compound  symmetry  system  functional  remark  result
monoclinic IGZO  P2/m  vacancy on the gallium sublattice neighboring silicon at the gallium position (V_Ga–Si_Ga), an ordered alloy  DFT-HSE06  the host may rearrange around Si_Ga–v_Ga(+1); Si_Ga–v_Ga can rearrange into a lower defect; the host may rearrange around v_Ga(0); v_Ga can rearrange into a lower defect  Eb (> 0 is attractive) for EF at the VBM 0.74 eV
α-quartz germanium dioxide  -  silicon at the germanium position neighboring nitrogen at the oxygen position (Si_Ge–N_O)  DFT-r2SCAN  -  Eb (> 0 is attractive) for N_O^+ + Si_Ge^0 ⇌ (N_O–Si_Ge)^+ -0.12 eV; Eb (> 0 is attractive) for N_O^0 + Si_Ge^0 ⇌ (N_O–Si_Ge)^0 -0.29 eV; Eb (> 0 is attractive) for N_O^- + Si_Ge^0 ⇌ (N_O–Si_Ge)^- -0.42 eV
aluminum nitride  -  vacancy on the nitrogen sublattice neighboring oxygen at the nitrogen position (V_N–O_N)  PBE0  O_N–v_N(+4) may not be converged  Eb (> 0 is attractive) for O_N^+ + V_N^3+ ⇌ (O_N–V_N)^4+ -1.35 eV
α-alumina  -  zirconium at the aluminum position neighboring nitrogen at the oxygen position (Zr_Al–N_O)  PBE0  -  Eb (> 0 is attractive) for N_O^+ + Zr_Al^+ ⇌ (N_O–Zr_Al)^2+ -0.05 eV; Eb (> 0 is attractive) for N_O^0 + Zr_Al^+ ⇌ (N_O–Zr_Al)^+ 0.12 eV; Eb (> 0 is attractive) for N_O^- + Zr_Al^+ ⇌ (N_O–Zr_Al)^0 0.93 eV; Eb (> 0 is attractive) for N_O^- + Zr_Al^0 ⇌ (N_O–Zr_Al)^- 0.16 eV; Eb (> 0 is attractive) for N_O^- + Zr_Al^- ⇌ (N_O–Zr_Al)^2- -0.55 eV
alpha-quartz SiO2  P3221  As on Si's site next to Ga on Si's site  DFT-HSE06  -  Eb (> 0 is attractive) for EF at the VBM 0.33 eV; Eb (> 0 is attractive) for EF at midgap 1.38 eV; Eb (> 0 is attractive) for EF at the CBM -0.84 eV; Eb (> 0 is attractive) for neutral defects 4.44 eV
silicon  -  oxygen in an interstitial position neighboring a substitutional arsenic dopant (O_i–As_Si)  DFT-r2SCAN  -  Eb (> 0 is attractive) for As_Si^+ + O_i^0 ⇌ (As_Si–O_i)^+ 0.16 eV
cubic Y2O3  Ia-3  Zr on Y's site next to a vacancy of Y  PBE0  the host may rearrange around Zr_Y–v_Y(+2); the host may rearrange around v_Y(+1)  Eb (> 0 is attractive) for Zr_Y^+ + V_Y^+ ⇌ (Zr_Y–V_Y)^2+ 0.12 eV
monoclinic hafnium oxide  -  silicon at the hafnium position neighboring calcium at the hafnium position (Si_Hf–Ca_Hf)  DFT-HSE06  some electrons of Ca_Hf–Si_Hf(-4) may be the host's own; Ca_Hf–Si_Hf(-4) may not be converged; some electrons of Si_Hf(-2) may be the host's own  Eb (> 0 is attractive) for EF at the CBM -0.35 eV
gallium nitride  -  tin at the gallium position neighboring boron at the gallium position (Sn_Ga–B_Ga)  DFT-HSE06  -  Eb (> 0 is attractive) for B_Ga^0 + Sn_Ga^+ ⇌ (B_Ga–Sn_Ga)^+ 0.11 eV
HfZrO4  Pc  interstitial H next to interstitial O, an ordered alloy  PBE0  -  Eb (> 0 is attractive) for H_i^+ + O_i^0 ⇌ (H_i–O_i)^+ 0.08 eV; Eb (> 0 is attractive) for H_i^+ + O_i^2- ⇌ (H_i–O_i)^- 0.76 eV; Eb (> 0 is attractive) for H_i^- + O_i^2- ⇌ (H_i–O_i)^3- 0.38 eV
monoclinic zirconia  -  native oxygen interstitial neighboring titanium at the zirconium position (O_i–Ti_Zr)  DFT-HSE06  the host may rearrange around Ti_Zr–O_i(-3)  Eb (> 0 is attractive) for Ti_Zr^- + O_i^2- ⇌ (Ti_Zr–O_i)^3- -0.01 eV
gallium arsenide  -  vacancy on the gallium sublattice neighboring carbon at the arsenic position (V_Ga–C_As)  DFT-r2SCAN  C_As–v_Ga can rearrange into a lower defect; v_Ga can rearrange into a lower defect  Eb (> 0 is attractive) for C_As^- + V_Ga^- ⇌ (C_As–V_Ga)^2- -0.35 eV; Eb (> 0 is attractive) for C_As^- + V_Ga^2- ⇌ (C_As–V_Ga)^3- -0.49 eV